Within r²SCAN, BaGa₃Mg [I-4m2, tetragonal] is found to have a field gradient Vzz (Ba) of 6.22 ×10²¹ V/m², a field gradient's asymmetry (Ba) of 0.00, a quadrupole coupling size (Ba) of 35.5 MHz, a highest NQR line (Ba) of 17.7 MHz, a field gradient Vzz (Mg) of -1.39 ×10²¹ V/m² and a field gradient's asymmetry (Mg) of 0.00.
Within r²SCAN, AlCu₆Pd₁₂ [R-3, rhombohedral] is found to have a field gradient Vzz (Cu) of 0.67 ×10²¹ V/m², a field gradient's asymmetry (Cu) of 0.98, a quadrupole coupling size (Cu) of 3.58 MHz, a highest NQR line (Cu) of 2.06 MHz and a field gradient Vzz (Al) of -0.04 ×10²¹ V/m².